Calculations on ScI2Cl in C2/m with r2SCAN+rVV10 yield an effective mass of holes in a direction inclined at 9° to [101] of 0.54 m_0, an effective mass of holes in a direction inclined at 8° to [10−1] of 1.3 m_0 and a hole effective mass along the b axis of 1.6 m_0.

With r2SCAN+rVV10, we obtain for Ra2Cu2PuSe5 in C2/m an electron effective mass for density of states calculations of 5.6 m_0, a conduction-band effective DOS at 300 K of 3.3e+20 cm^-3, an energy offset of the next same-spin conduction band of 0.06 eV, a m_h* of 1.8 m_0, a m_h* (DOS) of 3.0 m_0 and an effective DOS N_v (T = 300 K) of 1.3e+20 cm^-3.

Calculations on a potassium-on-barium substitution in BaHf(BO3)2 in R-3c with r2SCAN with HSE06 band edges (remark: further charges may be stable) yield a zero-phonon transition energy for electron capture by the q = 0 defect of 5.50 eV, a relaxation energy for electron capture in charge state 0 of 1.40 eV, an average phonon energy for electron capture in charge state 0 of 78 meV, a classical electron capture barrier for charge state 0 of 3.01 eV, a peak emission energy E_em for electron capture at charge 0 (if radiative) of 4.10 eV and a photoluminescence linewidth at 300 K for recombination of a conduction-band electron with the defect in charge state 0 of 0.82 eV.

Calculations on Na3Mn2SbO6 in C2/m with r2SCAN+U yield an electron band mass of 0.40 m_0.

With DFT (r2SCAN), we obtain for La4PtAg2In in R-3m a CIE L* of 79, an a* of -6, a color parameter b* of 8 and a CIELAB chroma C* of 10.

With r2SCAN+rVV10, we obtain for BaCu2Te2 in Pnma an average Bader volume of Ba of 26.8 Å3, an average Bader volume of Cu of 16.0 Å3 and an average Bader volume of Te of 34.0 Å3.

With DFT (r2SCAN), we obtain for crystalline W3HfC4 on amorphous HfO2 with 7 O/nm² between them (remark: a learned potential made the glass; this method failed its lab check) a gate electrode EWF of 4.092 eV.

With r2SCAN with spin–orbit coupling, we obtain for Ta4Cr3Fe in Pmmm a μ_orb of Fe (spins ∥ c) of 0.006 μB and a Fe orbital moment for magnetization along the b axis of 0.011 μB.

Calculations on a neutral vacant oxygen site in SrV3O7 in Pnma (Wyckoff 8d, x = 0.05, y = 0.55, z = 0.74, oxygen-rich growth) with r2SCAN+U yield a total magnetic moment change ΔM of 0.0 μB.

With DFT (r2SCAN), we obtain for LaY3O6 in Ia-3 (300 K) a third- to second-order force ratio F_3/F_2 in percent at classical thermal displacements of 14, a percent 4-phonon contribution to τ⁻¹ of heat-carrying phonons of 2 and a coherences' conductivity κ_C as a percentage of total lattice thermal conductivity of 9.

Calculations on V2W3 in P-1 with DFT (r2SCAN) yield a bare Drude plasma energy of 5.85 eV, a lowest principal unscreened plasma frequency of 5.38 eV, a lowest plasmon frequency of 10.81 eV, a −Re(ε)/Im(ε) at a wavelength of 633 nm of 0.04, a solar absorptance at zero transmittance of 36 % and a visible transmittance T_vis at a film thickness of 10 nm of 19 %.

Calculations on CV2 in P-3m1 with hybrid DFT (HSE06) yield a lowest zone-center optical phonon frequency (negative if imaginary) of 201.5 cm⁻¹.